Task: estimate the r²SCAN+U result for CuCr2O6 in P-1.
Answer: net magnetic moment μ 0.11 μ_B/atom

Q: What does r2SCAN give for MgCo2Al3 in P4/mmm?
A: The net magnetic moment μ is 0.23 μ_B/atom.

Q: What does PBEsol0 give for RbCrS2 in R3m?
A: The net magnetic moment μ is 0.75 μ_B/atom.

Q: What does r²SCAN+U give for BaMoF7 in P21/m?
A: The net magnetic moment μ is 0.11 μ_B/atom.

Task: estimate the r2SCAN result for MnOF2 in P21/c.
Answer: net magnetic moment μ 0.00 μ_B/atom

Task: estimate the r2SCAN result for MgHfTi in P4/nmm.
Answer: net magnetic moment μ 0.00 μ_B/atom

Task: estimate the r²SCAN+U result for K3NpCl6 in P21/c.
Answer: net magnetic moment μ 0.40 μ_B/atom

Task: estimate the r²SCAN+U result for SrCaMnF6 in P312.
Answer: net magnetic moment μ 0.56 μ_B/atom